crystal, symmetry, functional, remark, result
ZnRbAs, P63/mmc, DFT-PBEsol, -, Voigt–Reuss–Hill shear modulus 23.53 GPa; Young's modulus E in the Hill approximation 57.37 GPa; elastic stiffness coefficient c11 97.28 GPa; elastic stiffness coefficient c12 28.90 GPa; elastic stiffness coefficient c13 9.19 GPa; elastic stiffness coefficient c33 45.48 GPa
Sr2Ir3Au, R-3m, PET-OMat-S (machine-learned potential), -, Voigt–Reuss–Hill shear modulus 54.22 GPa; Young's modulus E in the Hill approximation 142.0 GPa; elastic stiffness coefficient c11 213.0 GPa; elastic stiffness coefficient c12 108.5 GPa; elastic stiffness coefficient c13 72.41 GPa; elastic stiffness coefficient c33 192.0 GPa
Tl2S, P-3m1, DFT-r2SCAN, -, Voigt–Reuss–Hill shear modulus 6.72 GPa; Young's modulus E in the Hill approximation 17.43 GPa; elastic stiffness coefficient c11 33.76 GPa; elastic stiffness coefficient c12 12.06 GPa; elastic stiffness coefficient c13 12.19 GPa; elastic stiffness coefficient c33 11.71 GPa
Ti2AgNiAl2, P-6m2, SevenNet-l3i5 (machine-learned potential), -, Voigt–Reuss–Hill shear modulus 40.73 GPa; Young's modulus E in the Hill approximation 109.7 GPa; elastic stiffness coefficient c11 206.7 GPa; elastic stiffness coefficient c12 133.7 GPa; elastic stiffness coefficient c13 81.35 GPa; elastic stiffness coefficient c33 130.1 GPa
CdKRbTe2, I-4m2, PET-MAD-S 1.6+D3(BJ) (machine-learned potential), -, Voigt–Reuss–Hill shear modulus 4.24 GPa; Young's modulus E in the Hill approximation 11.76 GPa; elastic stiffness coefficient c11 32.01 GPa; elastic stiffness coefficient c12 15.73 GPa; elastic stiffness coefficient c13 8.54 GPa; elastic stiffness coefficient c33 28.94 GPa
W3Hf2Ta, P4/mmm, PET-OMat-S (machine-learned potential), -, Voigt–Reuss–Hill shear modulus 42.42 GPa; Young's modulus E in the Hill approximation 118.0 GPa; elastic stiffness coefficient c11 230.4 GPa; elastic stiffness coefficient c12 167.4 GPa; elastic stiffness coefficient c13 149.6 GPa; elastic stiffness coefficient c33 230.6 GPa
Hg4CdSSe4, Imm2, SevenNet-l3i5 (machine-learned potential), -, Voigt–Reuss–Hill shear modulus 12.99 GPa; Young's modulus E in the Hill approximation 35.56 GPa; VRH Poisson's ratio 0.369; polycrystalline P-wave velocity 2.986 km/s; transverse acoustic velocity vT in polycrystalline form 1.361 km/s; Debye temperature from elastic wave velocities 147.2 K
Mn2CuAu3, Cmmm, PET-OMat-S (machine-learned potential), doubtful: it relaxed to a cell whose proportions differ from the given one's by over 8%, Voigt–Reuss–Hill shear modulus 31.55 GPa; Young's modulus E in the Hill approximation 87.08 GPa; Γ-point frequency of the computational cell's topmost phonon branch 198.3 cm⁻¹; VRH Poisson's ratio 0.380; polycrystalline P-wave velocity 3.509 km/s; transverse acoustic velocity vT in polycrystalline form 1.543 km/s